- Sc$_3$Zr (space group P$\bar{6}$m2, No. 187), Na-on-Zr substitution, 1 out of 9: SevenNet-0 (machine-learned potential) substitution energy E$_{sub}$ 1.62 eV
- LaCuIn (space group P31m, No. 157), Pb-on-In substitution, 1 out of 9: r²SCAN substitution energy E$_{sub}$ 0.11 eV
- AuAg$_2$In (space group P4/mmm, No. 123), Pb-on-In substitution, 1 out of 8: PET-MAD-S 1.6 (machine-learned potential) substitution energy E$_{sub}$ 0.61 eV
- Li$_5$AuO$_4$ (space group C2/m, No. 12), S-on-O substitution, 1 out of 16: GGA-PBEsol substitution energy E$_{sub}$ 2.45 eV